MgRhIn (space group P6̄2m)
functional: phonons alone in r2SCAN, at 300 K
electronic mean free path ℓ at T = 300 K from r²SCAN, with any spin–orbit coupling correction included: 10.9 nm
intrinsic (phonon-limited) resistivity ρe-ph at T = 300 K (r²SCAN plus SOC correction, if any): 12.66 μΩ-cm

Ag₂CuSbTe₄ (space group I4̄2m)
functional: the Boltzmann equation for a metal (on r2SCAN's electron-phonon coupling, with PBEsol's spin-orbit correction)
electronic mean free path ℓ at T = 300 K from r²SCAN, with any spin–orbit coupling correction included: 5.6 nm
intrinsic (phonon-limited) resistivity ρe-ph at T = 300 K (r²SCAN plus SOC correction, if any): 135.68 μΩ-cm
electrical resistivity of a square nanowire 8 nm wide at 300 K (r2SCAN, with any SOC correction): 178.6 μΩ-cm
Drude scattering time τ at 300 K: 15.6 fs
resistivity anisotropy ρ_max/ρ_min (r2SCAN, with any spin-orbit correction): 1.70
r2SCAN electron-phonon resistivity at 300 K in the lowest-resistivity direction, including any SOC correction: 117.00 μΩ-cm

Ta₂V₃Si (space group P6₃/mmc)
functional: the Boltzmann equation for a metal (on r2SCAN's electron-phonon coupling, with PBEsol's spin-orbit correction)
electronic mean free path ℓ at T = 300 K from r²SCAN, with any spin–orbit coupling correction included: 1.8 nm
intrinsic (phonon-limited) resistivity ρe-ph at T = 300 K (r²SCAN plus SOC correction, if any): 87.55 μΩ-cm
electrical resistivity of a square nanowire 8 nm wide at 300 K (r2SCAN, with any SOC correction): 72.7 μΩ-cm
τ_Drude (300 K, r2SCAN, SOC-corrected where applicable): 5.4 fs
maximum-to-minimum directional resistivity ratio: 1.68
smallest principal value of the phonon-limited resistivity tensor at 300 K: 63.84 μΩ-cm

Sc₄Ru₃Ga (space group R3̄m)
functional: phonons alone in r2SCAN, at 300 K
electronic mean free path ℓ at T = 300 K from r²SCAN, with any spin–orbit coupling correction included: 8.6 nm
phonon-limited electrical resistivity at 300 K: 19.44 μΩ-cm

Ti₂AuN MAX phase
functional: the Boltzmann equation for a metal (on r2SCAN's electron-phonon coupling, with PBEsol's spin-orbit correction)
electronic mean free path ℓ at T = 300 K from r²SCAN, with any spin–orbit coupling correction included: 6.7 nm
phonon-limited electrical resistivity at 300 K: 35.37 μΩ-cm
electrical resistivity of a square nanowire 8 nm wide at 300 K (r2SCAN, with any SOC correction): 42.5 μΩ-cm
τ_Drude (300 K, r2SCAN, SOC-corrected where applicable): 16.4 fs
resistivity anisotropy ρ_max/ρ_min (r2SCAN, with any spin-orbit correction): 2.32
r2SCAN electron-phonon resistivity at 300 K in the lowest-resistivity direction, including any SOC correction: 28.66 μΩ-cm

Sc5S6 (space group C2/m)
functional: phonons alone in r2SCAN, at 300 K
electronic mean free path ℓ at T = 300 K from r²SCAN, with any spin–orbit coupling correction included: 5.8 nm
intrinsic (phonon-limited) resistivity ρe-ph at T = 300 K (r²SCAN plus SOC correction, if any): 28.67 μΩ-cm

Zr2CuGa3 (space group Cm)
functional: phonons alone in r2SCAN, at 300 K
electronic mean free path ℓ at T = 300 K from r²SCAN, with any spin–orbit coupling correction included: 7.1 nm
intrinsic (phonon-limited) resistivity ρe-ph at T = 300 K (r²SCAN plus SOC correction, if any): 30.56 μΩ-cm